First-principles data

compound; symmetry; method; result
AlZnTa4C2; P-6m2; DFT (r2SCAN); unit cell volume (8 atoms) 114.3 Å³
VTi4Ba5O15; Cmmm; PBE+U; unit cell volume (50 atoms) 647.5 Å³